According to SevenNet-0 (machine-learned potential), perovskite lanthanum vanadite in Pnma, no. 62 has a cell volume V (Z = 4) of 253.6 Å³. At the DFT-r2SCAN level, hexagonal perovskite Ba5Ta4O15 shows a cell volume V (Z = 1) of 347.8 Å³. At the r²SCAN+rVV10 level, K2AgAuCl6 in C2/m, no. 12 shows a cell volume V (Z = 2) of 532.6 Å³. At the DFT-r2SCAN level, Zr25Te48 in P-31m, no. 162 shows a cell volume V (73 atoms) of 2311 Å³ and a volume per atom of 31.66 Å³. According to vdW-DF-cx, NbSb2S2 in P-6m2, no. 187 has a cell volume V of 114.5 Å³ and a number of atoms in the cell of 5. At the DFT-r2SCAN level, WTiSiGe3 in Amm2, no. 38 shows a cell volume V of 179.5 Å³ and a number of formula units Z of 2. According to r²SCAN+rVV10, Mn2CrSbS6 in C2/c has a cell volume V of 1642 Å³ and a number of atoms in the cell of 80. At the PET-OMAD-S+D3(BJ) (machine-learned potential) level, strontium iodide (SrI2) in R-3m, no. 166 shows a cell volume V (hexagonal axes, 9 atoms) of 367.2 Å³. At the DFT-r2SCAN level, Ag2Ga3 in Fdd2, no. 43 shows a cell volume V of 720.0 Å³, a number of atoms in the cell of 40 and a volume per atom of 18.00 Å³. According to DFT-PBEsol, TiVNbN3 in P3m1, no. 156 has a cell volume V of 56.66 Å³ and a number of formula units Z of 1. At the rMS-RPBEl level, chromium diboride (CrB2) in R-3m, no. 166 shows a cell volume V (hexagonal axes) of 140.9 Å³ and a number of formula units Z of 6. At the revPBE+D3(BJ) level, CuPt-type InGaP2 shows a cell volume V (hexagonal axes) of 274.6 Å³ and a number of formula units Z of 3. At the DFT-PBE level, LiAuPbN2 in P-4m2 shows a cell volume V (Z = 1) of 78.32 Å³. At the DFT-PBEsol level, Al4TiSnO10 in Amm2, no. 38 shows a cell volume V (32 atoms) of 338.9 Å³. At the DFT-r2SCAN level, ZnZr3O in Pm-3m, no. 221 shows a cell volume V (5 atoms) of 86.06 Å³. At the DFT-r2SCAN level, Zr6Rh5Pt in Immm, no. 71 shows a cell volume V of 430.3 Å³, a number of atoms in the cell of 24 and a volume per atom of 17.93 Å³. According to DFT-r2SCAN, ordered Mg0.5Zn2.5Ir in I4mm, no. 107 has a cell volume V (16 atoms) of 223.2 Å³. According to DFT-PBEsol, Cd4ZnTe5 in Imm2 has a cell volume V (20 atoms) of 656.2 Å³. At the DFT-r2SCAN level, K2Sc12Ge3P2S10 in C2/m, no. 12 shows a cell volume V of 1244 Å³ and a number of formula units Z of 2. At the SCAN level, InAl2P2As in I-4m2, no. 119 shows a cell volume V of 273.3 Å³ and a number of atoms in the cell of 12. At the optB88-vdW level, alpha′-Ag3In in Pm-3m, no. 221 shows a cell volume V of 76.59 Å³, a number of atoms in the cell of 4 and a volume per atom of 19.15 Å³. At the MACE-MPA-0 (machine-learned potential) level, HfTaNb2C4 in C2/m, no. 12 shows a cell volume V of 185.7 Å³ and a number of formula units Z of 2. At the DFT-PBEsol level, BaNiCu2 in R-3m shows a cell volume V (hexagonal axes) of 239.1 Å³ and a number of formula units Z of 3. According to DFT-PBE, Rb2HfSe3 in Cmc21, no. 36 has a cell volume V (Z = 4) of 857.8 Å³ and a volume per atom of 35.74 Å³.